{"formula": "tetragonal Ir5Pt3 intermetallic", "sg": "P4/mmm", "xc": "HSE06 hybrid DFT", "volume of the conventional unit cell (8 atoms) [Å³]": 115.4, "volume per atom [Å³]": 14.43}
{"formula": "tetragonal Cu2AlBSe4", "sg": "I-4", "xc": "DFT-LDA", "volume of the conventional unit cell (Z = 2) [Å³]": 293.3}
{"formula": "TaIrRhCo", "sg": "P-1", "xc": "HSE06 hybrid DFT", "volume of the conventional unit cell [Å³]": 54.42, "number of formula units Z": 1}
{"formula": "rhombohedral Ba3Ge2Te6", "sg": "R-3c", "xc": "HSE06 hybrid DFT", "volume of the conventional unit cell (hexagonal axes, 66 atoms) [Å³]": 2666}
{"formula": "rhombohedral CdZn3Se3Te", "sg": "R3m", "xc": "HISS", "volume of the conventional unit cell (hexagonal axes) [Å³]": 611.8, "number of formula units Z": 3}
{"formula": "tetragonal indium molybdenum oxide In2MoO6", "sg": "P42/mnm", "xc": "DFT (PBE)", "volume of the conventional unit cell [Å³]": 228.9, "number of atoms in the cell": 18}
{"formula": "tetragonal calcium cobalt phosphide CaCo2P2", "sg": "P4/nmm", "xc": "DFT (PBEsol)", "volume of the conventional unit cell [Å³]": 134.8, "number of atoms in the cell": 10}
{"formula": "cubic titanium tungsten carbide Ti3WC4", "sg": "Pm-3m", "xc": "r2SCAN meta-GGA", "volume of the conventional unit cell [Å³]": 80.80, "number of formula units Z": 1}
{"formula": "monoclinic rubidium indium sulfide RbInS2", "sg": "C2/c", "xc": "rev-vdW-DF2", "volume of the conventional unit cell (Z = 16) [Å³]": 1903}
{"formula": "rhombohedral CdSnGe2O6", "sg": "R3", "xc": "r²SCAN+rVV10", "volume of the conventional unit cell (hexagonal axes, 30 atoms) [Å³]": 395.5}
{"formula": "trigonal niobium zirconium titanium nitride NbZr3Ti2N6", "sg": "P-3m1", "xc": "HSE06 hybrid DFT", "volume of the conventional unit cell [Å³]": 129.5, "number of formula units Z": 1}
{"formula": "tetragonal rhenium silicide Re3Si4", "sg": "I4/mmm", "xc": "r²SCAN-L", "volume of the conventional unit cell [Å³]": 184.1, "number of atoms in the cell": 14}
{"formula": "orthorhombic SnGe2SiO8", "sg": "Cmm2", "xc": "DFT-LDA", "volume of the conventional unit cell (24 atoms) [Å³]": 230.6}
{"formula": "orthorhombic magnesium sulfide MgS", "sg": "Cmc21", "xc": "HSE06 hybrid DFT", "volume of the conventional unit cell [Å³]": 181.1, "number of formula units Z": 4}
{"formula": "rhombohedral lead tin oxide PbSnO3", "sg": "R-3", "xc": "r²SCAN+rVV10", "volume of the conventional unit cell (hexagonal axes) [Å³]": 490.0, "number of formula units Z": 6}
{"formula": "orthorhombic barium magnesium sulfide BaMgS2", "sg": "Pnma", "xc": "r²SCAN+rVV10", "volume of the conventional unit cell (16 atoms) [Å³]": 396.8}
{"formula": "monoclinic HfSi2O6", "sg": "C2", "xc": "PET-OMAD-S (machine-learned potential)", "volume of the conventional unit cell (18 atoms) [Å³]": 279.4}
{"formula": "Th2N2Te", "sg": "I4/mmm", "xc": "r²SCAN+rVV10", "volume of the conventional unit cell [Å³]": 218.6, "number of formula units Z": 2, "volume per atom [Å³]": 21.86}
{"formula": "trigonal barium hafnium chloride BaHfCl6", "sg": "P-31c", "xc": "r²SCAN+rVV10", "volume of the conventional unit cell [Å³]": 491.5, "number of formula units Z": 2}
{"formula": "trigonal Hg2Zn6S7Se", "sg": "P3m1", "xc": "SevenNet-0 (machine-learned potential)", "volume of the conventional unit cell [Å³]": 355.6, "number of formula units Z": 1}
{"formula": "triclinic sodium copper palladium fluoride Na4CuPdF8", "sg": "P-1", "xc": "r2SCAN meta-GGA", "volume of the conventional unit cell (Z = 1) [Å³]": 175.3, "volume per atom [Å³]": 12.52}
{"formula": "rhombohedral hafnium platinum sulfide HfPtS2", "sg": "R-3m", "xc": "rev-vdW-DF2", "volume of the conventional unit cell (hexagonal axes, 12 atoms) [Å³]": 236.8, "volume per atom [Å³]": 19.73}
{"formula": "tetragonal AuSn2In intermetallic", "sg": "I4/mmm", "xc": "r2SCAN meta-GGA", "volume of the conventional unit cell [Å³]": 191.6, "number of formula units Z": 2}
{"formula": "tetragonal RaHCl", "sg": "P4/nmm", "xc": "r²SCAN+rVV10", "volume of the conventional unit cell (Z = 2) [Å³]": 150.1}
{"formula": "trigonal MgSi7C7", "sg": "P3m1", "xc": "DFT (PBEsol)", "volume of the conventional unit cell (15 atoms) [Å³]": 161.4}
{"formula": "hexagonal BeSiP2", "sg": "P-6m2", "xc": "rev-vdW-DF2", "volume of the conventional unit cell (Z = 1) [Å³]": 65.93, "volume per atom [Å³]": 16.48}
{"formula": "monoclinic PtSi2As4", "sg": "C2/m", "xc": "r²SCAN+rVV10", "volume of the conventional unit cell (28 atoms) [Å³]": 601.7}
{"formula": "tetragonal V2O(PO4)", "xc": "r²SCAN+U", "volume of the conventional unit cell (Z = 4) [Å³]": 361.3}
{"formula": "tetragonal Ca2Ni3RhGa4 intermetallic", "sg": "P-4m2", "xc": "r2SCAN meta-GGA", "volume of the conventional unit cell (10 atoms) [Å³]": 167.3, "volume per atom [Å³]": 16.73}
{"formula": "orthorhombic silver aluminum selenide AgAlSe2", "sg": "Pna21", "xc": "r2SCAN meta-GGA", "volume of the conventional unit cell (Z = 4) [Å³]": 395.2, "volume per atom [Å³]": 24.70}
{"formula": "orthorhombic Cu3Au intermetallic", "sg": "Pmmn", "xc": "r2SCAN meta-GGA", "volume of the conventional unit cell [Å³]": 104.2, "number of atoms in the cell": 8}
{"formula": "tetragonal PbSi2C3", "sg": "I-4m2", "xc": "DFT-LDA", "volume of the conventional unit cell [Å³]": 144.7, "number of formula units Z": 2, "volume per atom [Å³]": 12.06}